TlHF2 (space group I4/mcm) by r²SCAN+SOC -> spin-orbit-induced spin splitting in the valence band 0.00 meV, k-linear spin-splitting coefficient of the valence band 0.00 eV Å, SOC-induced conduction-band spin splitting 0.00 meV, spin-splitting coefficient α_CB 0.00 eV Å
CuGeSb (space group P2₁3) by r²SCAN -> volume per atom 19.6 Å3/atom
ZrRuI₆ (space group P31m) by r²SCAN+rVV10 -> ω_max 234 1/cm, highest long-wavelength LO phonon frequency ω_LO 231 1/cm, mean vibrational frequency 109 1/cm, Debye characteristic temperature from the first moment of the phonon spectrum 208 K, widest gap in the phonon density of states 28 1/cm, zero-point energy 20.2 meV per atom
LiHgPS₄ (space group I-4) by BEEF-vdW -> E_f -0.53 eV per atom
amorphous Ta76Ba15Ge9 oxide by r²SCAN+rVV10 (remark: a learned potential made the glass) -> mean Born charge of Ba 2.91 e, mean Born charge of Ge 4.01 e, mean Born charge of O -2.35 e, mean Born charge of Ta 5.85 e
Cr2RhPt (space group I-4m2) by r²SCAN -> Cr-site μ_spin magnitude (incl. SOC) 2.91 μ_B
Mg5SeS4 (space group I4/mmm), Cl on S's site, site 4e at 0 0 0.1, in the growth that favours it most by r²SCAN with HSE06 band edges -> charge-state +1 formation energy (E_F at the VB maximum) -2.39 eV, charge-state 0 formation energy (E_F at the VB maximum) 1.10 eV
HfZr3O8 (space group I-42m) by r²SCAN -> per-axis u_rms of O at T = 0 K 5.5 pm, per-axis u_rms of O at T = 300 K 8.1 pm, per-axis u_rms of Zr at T = 0 K 3.3 pm, per-axis u_rms of Zr at T = 300 K 6.5 pm, per-axis u_rms of Hf at T = 0 K 2.9 pm, per-axis u_rms of Hf at T = 300 K 6.6 pm
Nb₂CS₂–monolayer GaTe interface by r²SCAN+rVV10 with HSE06 band edges (remark: this method failed a lab check: a barrier's change between two contacts, against spectra) -> Schottky barrier to the conduction band 1.776 eV, Schottky barrier to the valence band 0.346 eV
AgCuHgSiTe₄ (space group I-4) by r²SCAN+rVV10 -> volume per atom 29.2 Å3/atom
CaGeP₂O₈ (space group C2/c), neutral P interstitial (Pᵢ), supercell of 48 atoms by LDA (remark: doubtful: the run may have ended in a false, metastable or unconverged electronic or spin state) -> net spin magnetisation per cell 0.000 μ_B, maximum site-projected spin moment 0.000 μ_B
CaLa₂Pt (space group Cmcm) by r²SCAN -> ratio of absorption cross-section to particle volume for a small sphere suspended in water at wavelengths of 400 to 700 nm 30 μm²/μm³, ratio of absorption cross-section to particle volume for a small sphere suspended in water at wavelengths of 700 to 1350 nm 5.0 μm²/μm³
CsGa2Bi2 (space group I4/mmm) by r²SCAN+rVV10 -> Fermi-level DOS including spin-orbit effects 0.17 per eV per atom
NbBe4 (space group I4/mmm), (105) surface by r²SCAN -> E_surf 3.12 J/m^2
KS₃ (space group P2₁/c) by r²SCAN+rVV10 -> hole effective mass along a direction 12° from [10−1] 1.1 m_0, b-axis hole mass m_h,b 4.1 m_0, hole effective mass along a direction 22° from [101] 4.2 m_0
Zr₂Ni₂InSb (space group I-42d), (001) surface, half a plane of Ni termination above Zr₂InSb by r²SCAN -> work function 3.80 eV